With SevenNet-l3i5+D3(BJ) (machine-learned potential), we obtain for Cd₈O₂SeS₅ (space group Pm) a unit cell volume of 369.6 Å³, a number of atoms in the cell of 16 and a volume per atom of 23.10 Å³. With HSE06, we obtain for NbBa₂O₄ (space group I4/mmm) a unit cell volume of 223.7 Å³, a number of formula units Z of 2 and a volume per atom of 15.98 Å³. Calculations on delafossite InAgO₂ (space group R3̄m) with HSE06 yield a unit cell volume (hexagonal axes, 12 atoms) of 178.3 Å³. Calculations on RuCoNi (space group I4mm) with PBEsol yield a unit cell volume (6 atoms) of 68.16 Å³ and a volume per atom of 11.36 Å³. With r2SCAN+rVV10, we obtain for PuSr₂S₄ (space group Pbam) a unit cell volume of 368.1 Å³ and a number of atoms in the cell of 14. Calculations on GeGaSbSe (space group P3m1) with PET-OMat-S+D3(BJ) (machine-learned potential) yield a unit cell volume of 106.0 Å³, a number of atoms in the cell of 4 and a volume per atom of 26.51 Å³. Calculations on Au₂AsPO₈ (space group P4̄) with TM yield a unit cell volume (12 atoms) of 153.2 Å³ and a volume per atom of 12.77 Å³. With PBEsol, we obtain for AlBN₂ (space group R3m) a unit cell volume (hexagonal axes, Z = 3) of 98.36 Å³. With r2SCAN, we obtain for Mo₈IrSc₁₅O₄₈ (space group Fmm2) a unit cell volume (288 atoms) of 3349 Å³. With PET-OMAD-S (machine-learned potential), we obtain for NbB (space group Pnma) a unit cell volume of 89.97 Å³, a number of atoms in the cell of 8 and a volume per atom of 11.25 Å³. Calculations on HfRhK₂O₆ (space group Fm3̄m) with r2SCAN yield a unit cell volume (40 atoms) of 508.4 Å³. Calculations on GaIn₃As₂Sb₂ (space group Cm) with PET-OMat-S (machine-learned potential) yield a unit cell volume of 501.9 Å³, a number of formula units Z of 2 and a volume per atom of 31.37 Å³. With SevenNet-0 (machine-learned potential), we obtain for Y2ScIrGa3Sn2 (space group Amm2) (remark: doubtful: it relaxed to a cell whose proportions differ from the given one's by over 8%) a unit cell volume (18 atoms) of 387.3 Å³. With PBEsol, we obtain for NiSbS (space group P2₁3) a unit cell volume of 200.9 Å³ and a number of atoms in the cell of 12. Calculations on Ba2CuIn4Ga3 (space group P-4m2) with r2SCAN yield a unit cell volume of 255.9 Å³, a number of formula units Z of 1 and a volume per atom of 25.59 Å³. Calculations on In₂Rb₂As₂O (space group C2/m) with r2SCAN+rVV10 yield a unit cell volume (14 atoms) of 378.0 Å³. Calculations on GeSi₂O₆ (space group C222) with PBE yield a unit cell volume (18 atoms) of 268.2 Å³. Calculations on BiInSe₂ (space group R3̄m) with N12 yield a unit cell volume (hexagonal axes, 12 atoms) of 340.7 Å³. With PBEsol, we obtain for SrCuIn2Sn (space group I4mm) a unit cell volume (10 atoms) of 243.7 Å³ and a volume per atom of 24.37 Å³. Calculations on In₅As₄Sb (space group Imm2) with PET-OMAD-S (machine-learned potential) yield a unit cell volume (20 atoms) of 588.7 Å³. Calculations on NbAu (space group Cmme) with PBEsol yield a unit cell volume (Z = 4) of 137.3 Å³. Calculations on Ga₂La (space group P6/mmm) with MACE-MPA-0 (machine-learned potential) yield a unit cell volume (Z = 1) of 72.54 Å³. Calculations on antifluorite Rh₂P with LDA yield a unit cell volume (Z = 4) of 163.8 Å³. With r2SCAN+rVV10, we obtain for YbCaAsCl (space group R3m) a unit cell volume (hexagonal axes, 12 atoms) of 300.7 Å³. Calculations on Sc₄SbS₂ (space group Cmcm) with OFR2 yield a unit cell volume (28 atoms) of 560.9 Å³. Calculations on Hg₃MgTe₄ (space group P4̄3m) with AM05 yield a unit cell volume of 278.1 Å³ and a number of atoms in the cell of 8. With r2SCAN, we obtain for Al₃Ta₄Ti₂C₃ (space group C2/c) a unit cell volume (Z = 4) of 676.3 Å³. With r2SCAN+rVV10, we obtain for La4RhTe3 (space group Pm-3m) a unit cell volume of 256.7 Å³, a number of atoms in the cell of 8 and a volume per atom of 32.09 Å³. Calculations on Ge (space group R3̄m) with r2SCAN yield a unit cell volume (hexagonal axes) of 57.75 Å³ and a number of atoms in the cell of 3. With r2SCAN, we obtain for Bi₂Ti₂SrO (space group P4/mmm) a unit cell volume (Z = 1) of 139.1 Å³ and a volume per atom of 23.18 Å³. With r2SCAN, we obtain for NaAlTe2 (space group C2/c) a unit cell volume (64 atoms) of 2106 Å³ and a volume per atom of 32.90 Å³. Calculations on Sr2TiSiO6 (space group P212121) with r2SCAN yield a unit cell volume (40 atoms) of 568.4 Å³.